Simulation summary

Within r²SCAN+rVV10, RbSe in No. 189 is found to have a cell volume (12 atoms) of 457.6 Å³.